First-principles data

1. GaGeO3 [P-31m], carriers: holes: HSE hole mass m_h along the lowest-mass direction with the HSE06 hybrid functional 0.43 m_0, m_h* in the heaviest direction (HSE06) 1.76 m_0, assured DOS mass m_d* for holes from HSE06 1.73 m_0, hole Fermi surface complexity factor (HSE06) 2.9, assured hole Fermi surface complexity factor (HSE06) 2.8, minimum vertical separation between the two highest valence bands near the VBM (HSE06) 1.02 eV